First-principles data

At the PBEsol level, Si: the Si(001) surface with 1 P and 1 H added, and 3 Si removed, structure 4d7854 shows an energy from the start of -2.32 eV.